RhPt3 (Pm-3m) | DFT (PBEsol) | unit-cell volume (4 atoms): 58.53 Å³
MnCu₄Ga (P3̄m1) | r2SCAN meta-GGA | unit-cell volume: 75.90 Å³ | number of atoms in the cell: 6
CoNi₂Cu (P6̄m2) | DFT (PBE) | unit-cell volume (Z = 1): 44.61 Å³ | volume per atom: 11.15 Å³
Li₂YBiS₄ (C2/m) | SevenNet-l3i5+D3(BJ) (machine-learned potential) | unit-cell volume (16 atoms): 320.6 Å³
CdSnS2 (P4/mmm) | DFT (PBEsol) | unit-cell volume (4 atoms): 85.71 Å³
ScInB (R3̄m) | r2SCAN meta-GGA | unit-cell volume (hexagonal axes): 296.3 Å³ | number of atoms in the cell: 18
La2TaAsO8 (Cm) | CHGNet 0.3.0 (machine-learned potential) | unit-cell volume (24 atoms): 317.8 Å³ | volume per atom: 13.24 Å³
V₅RhCd₂ (P4̄m2) | r2SCAN meta-GGA | unit-cell volume (Z = 1): 118.5 Å³
Ti₄GeSi₇ (P1̄) | r2SCAN+rVV10 | unit-cell volume: 343.4 Å³ | number of formula units Z: 2 | volume per atom: 14.31 Å³
TiAgF₆ (P1̄) | r2SCAN meta-GGA | unit-cell volume (8 atoms): 110.8 Å³ | volume per atom: 13.85 Å³
Cd₄SeS₃ (P4̄3m) | Stillinger-Weber (force field) | unit-cell volume (8 atoms): 204.2 Å³
TiMoRu3Co3 (P-4m2) | r2SCAN-L | unit-cell volume (8 atoms): 102.8 Å³
Ti₄CuO₂ (Cmcm) | r2SCAN meta-GGA | unit-cell volume (28 atoms): 335.2 Å³
AuMnS₂ (C2/c) | DFT (PBEsol) | unit-cell volume (Z = 4): 261.7 Å³ | volume per atom: 16.35 Å³
Cs3Sc2USe6 (C2/m) | r2SCAN+rVV10 | unit-cell volume (24 atoms): 731.3 Å³
GdB₂C₂ (P4/mbm) | PBE+U | unit-cell volume: 105.7 Å³ | number of atoms in the cell: 10 | volume per atom: 10.57 Å³